Simulation summary

With DFT-r2SCAN, we obtain for TaPt3 (space group Pmmn, #59) a coherence length without defects in r2SCAN of 809 nm, a London penetration depth without defects in r2SCAN of 63 nm, a product of λ and the phonons' mean square energy of 87.6 meV² and a logarithmic mean energy of the phonons that couple in r2SCAN of 12.6 meV.

Calculations on Ti8C2N (space group C2/m, #12) with DFT-r2SCAN yield a coherence length without defects in r2SCAN of 664 nm, a London penetration depth without defects in r2SCAN of 93 nm, a product of λ and the phonons' mean square energy in r2SCAN of 468 meV² and a logarithmic mean energy of the phonons that couple in r2SCAN of 25.1 meV.